Calculated properties

BaPtAl3 (No. 107) / DFT (r2SCAN) / min. optical phonon freq. at Γ (imag. as negative): 86.76 cm⁻¹
GePTe3 (No. 148), +1.5% biaxial strain in the (0001) plane / DFT (LDA) / min. optical phonon freq. at Γ (imag. as negative): 58.23 cm⁻¹
LaNi5Al2 (I4/mmm) / DFT (PBEsol) / min. optical phonon freq. at Γ (imag. as negative): 82.65 cm⁻¹
HgInPTe (No. 160) / PET-MAD-S 1.6 (machine-learned potential) / min. optical phonon freq. at Γ (imag. as negative): 31.98 cm⁻¹